formula	symmetry	theory	remark	result
Sc₅W₃IrHg	R3m, rhombohedral	r2SCAN+rVV10	-	cell volume (hexagonal axes, Z = 3) 549.9 Å³
FeRhNi₂	R3̄m, rhombohedral	PBEsol	doubtful	cell volume (hexagonal axes, Z = 3) 139.3 Å³; volume per atom 11.61 Å³